Within hybrid DFT (HSE06), gold on the indium site in amorphous O₀.₅₇₁₄In₀.₁₄₂₉Ga₀.₁₄₂₉Zn₀.₁₄₂₉ (averaged over sites) (remark: this method failed its lab check; a learned potential made the glass) is found to have an effective correlation energy U_eff at q = 0 of 1.76 eV and an effective correlation energy U_eff at q = -1 of -0.35 eV.